Computed values

1. AlSiS (R-3m), (0001) surface: the study of adsorption in HSE06+D4 (starting from r2SCAN+rVV10's structures) adsorption energy of CO by HSE06+D4 -0.10 eV
2. (0001) V₃Ge₂C₂ surface (#166): the study of adsorption in HSE06+D4 (starting from r2SCAN's structures) adsorption energy of CO by HSE06+D4 -0.40 eV